Q: What does r2SCAN+rVV10 give for C<sub>6</sub>H<sub>8</sub>MnO<sub>4</sub> (C2/c)?
A: The shortest H–C distance is 1.09 angstrom, the shortest C–O distance is 1.26 angstrom and the shortest Mn–O distance is 2.09 angstrom.